Calculated properties

Task: estimate the AMSET without the carriers' screening of phonons (r²SCAN's bands fitted to HSE06's, with spin-orbit coupling) result for cubic silver tin phosphide Ag3Sn5P6 (I-43m, #217) (temperature: 600, bands: hse06, carriers: holes, doping: 19).
Answer: p-type Seebeck coefficient S (10¹⁹ cm⁻³, 600 K, AMSET) 470 μV K⁻¹, maximum p-type power factor at 600 K from AMSET 48.3 μW/(cm K²), doping-optimised p-type AMSET power factor along the most favourable axis at 600 K 48.3 μW/(cm K²), ratio of the maximum p-type power factor along the best axis to the worst-axis power factor at the same carrier concentration (AMSET, 600 K) 1.0 and peak p-type ZT at 600 K with an assumed lattice thermal conductivity 1.73